Calculated properties

Task: estimate the GGA-PBEsol result for TiC [R3m].
Answer: unit-cell volume (hexagonal axes, Z = 12) 316.6 Å³ and volume per atom 13.19 Å³

Task: estimate the PET-MAD-S 1.6 (machine-learned potential) result for LiCu2Cd [P63/mmc].
Answer: unit-cell volume 118.8 Å³, number of atoms in the cell 8 and volume per atom 14.85 Å³

Q: What does GGA-PBEsol give for Y2NiPdAs2 [Pmc21]?
A: The unit-cell volume (12 atoms) is 222.5 Å³.

Task: estimate the r²SCAN result for Sc3InAlGaN6 [Cm].
Answer: unit-cell volume 258.3 Å³, number of atoms in the cell 24 and volume per atom 10.76 Å³

Q: What does r2SCAN+SOC give for Cu2Hg2Sc2TeS5 [P1]?
A: The unit-cell volume is 285.1 Å³ and the number of formula units Z is 1.

Q: What does GGA-PBEsol give for BaCu2AlS4 [I-42m]?
A: The unit-cell volume (16 atoms) is 323.8 Å³.

Q: What does r²SCAN give for Hf11ZrNi12 [Imm2]?
A: The unit-cell volume is 769.4 Å³ and the number of atoms in the cell is 48.

Task: estimate the GGA-PBE result for gamma-TiH [P42/mmc].
Answer: unit-cell volume (4 atoms) 39.91 Å³